| Compound | Symmetry | System | Theory | Remark | Result |
|---|---|---|---|---|---|
| LaNiSb | P63mc | - | r²SCAN | - | bulk modulus K 87 GPa |
| monoclinic O7 Sc1 Si2 Y1 | C2 | at T = 300 K | r²SCAN | - | median heat-carrier MFP 43 nm; median group speed of heat-conducting phonon modes 3.6 km/s; median relaxation time τ of the heat carriers 8.9 ps |
| ilmenite CdSnO₃ | - | - | r²SCAN | - | shear modulus μ 49 GPa; elastic modulus (E) 134 GPa |
| amorphous Sn55Zn34Ga11 oxide | - | - | r2SCAN with HSE06's shift | a learned potential made the glass | refractive index at a wavelength of 633 nm 2.057 |
| orthorhombic Cl2 H5 N1 | Imm2 | - | HSE06+BSE | - | Eb (lowest direct exciton) 1.190 eV; optical gap (lowest bright exciton) 5.679 eV; n(589 nm) with excitonic effects 1.686 |
| rhombohedral As4 Cd1 Ga4 Se1 | R3m | Cd-site In, in the growth limit that most favours this defect | r2SCAN with HSE06 band edges | - | formation energy (EF = Eg/2) -0.07 eV |
| orthorhombic Ga1 Mo2 Ti1 | Ama2 | - | r²SCAN | - | electronic DOS at the Fermi energy 0.97 per eV per atom |
| cubic Pd1 Ru1 V6 | Pm3̄ | - | r²SCAN | - | E_form -0.23 eV atom⁻¹ |
| monoclinic O5 Si1 Y2 | P2₁/c | O-site F, 4e site (0.11, 0.12, 0.94) | r2SCAN with HSE06 band edges | further charges may be stable | N_unpaired (q = +1) 0.00; N_unpaired (q = 0) 1 |
| monoclinic Ag2 Si1 Te3(001) | P2₁/c | terminated by Ag over Te | r2SCAN+rVV10 | - | surface energy σ 0.32 J/m^2 |
| Y6WO12 | R-3 | - | HSE06 | - | calculated direct band gap 4.63 eV |
| rhombohedral Ga2 Mg1 S2 Se2 | R3̄m | Mg-site Eu, in the growth limit that most favours this defect | r2SCAN+rVV10 with HSE06 band edges | - | formation energy at the VBM for charge state +1 -0.49 eV |
| tetragonal Nb₅Ge₃ | - | isolated Sn impurity | r²SCAN | it replaces Ge; with a chemical potential of -1.01 eV for the replaced atom | solution energy E_sol (elemental solute reference) 0.05 eV |
| triclinic Co1 K4 Mo3 O12 | P1̄ | - | r2SCAN+U | - | bulk modulus K 28 GPa |
| Te2As2S | - | sheet | v2-sregTM | - | conduction band minimum below the vacuum level 3.91 eV |
| Sr₂Ge(010) [Pnma]/Y₂SiO₅(111̄) [C2/c] interface | - | - | r2SCAN+rVV10 with HSE06 band edges | - | valence band lineup (Sr₂Ge measured from Y₂SiO₅) 4.94 eV; conduction band lineup (Sr₂Ge measured from Y₂SiO₅) -0.838 eV |